Simulation summary

Compound, Space group, Functional, Result
RbNi(CN)2Br, I4/mmm, r²SCAN, C–N nearest-neighbor distance 1.16 Å; Ni–C nearest-neighbor distance 1.83 Å; Ni–N nearest-neighbor distance 2.01 Å; Ni–Br nearest-neighbor distance 2.63 Å; Rb–Br nearest-neighbor distance 3.54 Å
francium radium chloride Fr6RaCl8, Fm-3m, r²SCAN+rVV10, Ra–Cl nearest-neighbor distance 3.13 Å; Fr–Cl nearest-neighbor distance 3.53 Å
Ba12PdPt5, C2/m, r²SCAN+rVV10, Ba–Pt nearest-neighbor distance 3.11 Å; Ba–Pd nearest-neighbor distance 3.15 Å
magnesium iridium silicide Mg2Ir5Si3, Cmc2_1, r²SCAN, Ir–Si nearest-neighbor distance 2.33 Å; Mg–Si nearest-neighbor distance 2.61 Å; Mg–Ir nearest-neighbor distance 2.70 Å
rubidium holmium bismuth sulfide Rb3Ho2BiS6, C2/m, r²SCAN+rVV10, Ho–S nearest-neighbor distance 2.75 Å; Bi–S nearest-neighbor distance 2.83 Å; Rb–S nearest-neighbor distance 3.25 Å
cobalt manganese sulfide CoMnS4, P2_1/c, r²SCAN, NN S–S separation 2.21 Å; Mn–S nearest-neighbor distance 2.26 Å; Co–S nearest-neighbor distance 2.29 Å
TiAu2Zn, P4/mmm, r²SCAN, Au–Zn nearest-neighbor distance 2.73 Å; Ti–Au nearest-neighbor distance 2.83 Å
tetragonal MnCuAs, P4/nmm, r²SCAN, Mn–As nearest-neighbor distance 2.49 Å; Cu–As nearest-neighbor distance 2.51 Å
hafnium vanadium indium carbide HfVInC, P-6m2, r²SCAN, V–C nearest-neighbor distance 2.09 Å; Hf–C nearest-neighbor distance 2.23 Å; V–In nearest-neighbor distance 2.94 Å; Hf–In nearest-neighbor distance 3.12 Å
intermetallic ScMo3Fe8, P3m1, r²SCAN, NN Fe–Fe separation 2.39 Å; Mo–Fe nearest-neighbor distance 2.70 Å; Sc–Fe nearest-neighbor distance 2.84 Å
AgCu4(PO4)3, C2/c, r²SCAN, P–O nearest-neighbor distance 1.52 Å; Cu–O nearest-neighbor distance 1.92 Å; Ag–O nearest-neighbor distance 2.47 Å
scandium iridium silicide ScIrSi, P-62m, r²SCAN, Ir–Si nearest-neighbor distance 2.50 Å; Sc–Si nearest-neighbor distance 2.73 Å
Fe3Rh4Al, Pmmm, r²SCAN, Fe–Rh nearest-neighbor distance 2.58 Å; Rh–Al nearest-neighbor distance 2.58 Å
Y2CS, R3m, r²SCAN, Y–C nearest-neighbor distance 2.51 Å; Y–S nearest-neighbor distance 2.84 Å
lanthanum gallium aluminum oxide La2GaAlO6, C2/m, r²SCAN, Al–O nearest-neighbor distance 1.90 Å; Ga–O nearest-neighbor distance 1.97 Å; La–O nearest-neighbor distance 2.43 Å
CePt2Sn2, P4/nmm, r²SCAN, Pt–Sn nearest-neighbor distance 2.60 Å; Ce–Pt nearest-neighbor distance 3.45 Å
intermetallic Hf2RhCu, P4/mmm, r²SCAN, Hf–Cu nearest-neighbor distance 2.81 Å; Hf–Rh nearest-neighbor distance 2.81 Å
intermetallic Zr3TlIn2, P4/mmm, r²SCAN, Zr–In nearest-neighbor distance 3.12 Å; NN Tl–Tl separation 3.17 Å
Sc7GaI12, R-3, r²SCAN+rVV10, Sc–Ga nearest-neighbor distance 2.61 Å; Sc–I nearest-neighbor distance 2.92 Å
lithium copper nitride Li7Cu2N3, R-3m, r²SCAN, Cu–N nearest-neighbor distance 1.84 Å; Li–N nearest-neighbor distance 1.86 Å; NN Li–Li separation 2.10 Å
Hf4C2AsSe, P-6m2, r²SCAN, Hf–C nearest-neighbor distance 2.31 Å; Hf–As nearest-neighbor distance 2.72 Å; Hf–Se nearest-neighbor distance 2.77 Å
lanthanum cobalt nickel arsenide La2Co3NiAs4, P-4m2, r²SCAN, Co–As nearest-neighbor distance 2.35 Å; Ni–As nearest-neighbor distance 2.46 Å; La–As nearest-neighbor distance 3.16 Å
SrNi2GeN, Cmcm, r²SCAN, Ni–N nearest-neighbor distance 1.81 Å; Ni–Ge nearest-neighbor distance 2.45 Å; Sr–N nearest-neighbor distance 2.63 Å
sodium gallium chloride Na4GaCl5, C2/m, r²SCAN, Na–Cl nearest-neighbor distance 2.79 Å; Ga–Cl nearest-neighbor distance 2.95 Å
Y2GeO5, Pnma, r²SCAN, Ge–O nearest-neighbor distance 1.74 Å; Y–O nearest-neighbor distance 2.27 Å
titanium germanide Ti2Ge, Pnma, r²SCAN, Ti–Ge nearest-neighbor distance 2.67 Å
intermetallic Pr3NiGa10, Pmmm, r²SCAN, NN Ga–Ga separation 2.42 Å; Ni–Ga nearest-neighbor distance 2.48 Å; Pr–Ga nearest-neighbor distance 3.18 Å
Zr2PtGe2, C2/m, r²SCAN, Pt–Ge nearest-neighbor distance 2.46 Å; Zr–Ge nearest-neighbor distance 2.76 Å
Rb2PdPoO6, P-3m1, r²SCAN, Pd–O nearest-neighbor distance 2.02 Å; Po–O nearest-neighbor distance 2.08 Å; Rb–O nearest-neighbor distance 3.01 Å
potassium sodium tin fluoride KNaSnF6, P312, r²SCAN, Sn–F nearest-neighbor distance 1.98 Å; Na–F nearest-neighbor distance 2.29 Å; K–F nearest-neighbor distance 2.67 Å
intermetallic SrZrPt2Ga2, P-3m1, r²SCAN, Pt–Ga nearest-neighbor distance 2.56 Å; Zr–Pt nearest-neighbor distance 2.90 Å; Sr–Ga nearest-neighbor distance 3.40 Å
C9H10BrNO, Cc, r²SCAN+rVV10, H–O nearest-neighbor distance 0.99 Å; C–H nearest-neighbor distance 1.08 Å; C–N nearest-neighbor distance 1.27 Å; NN C–C separation 1.39 Å; C–Br nearest-neighbor distance 1.90 Å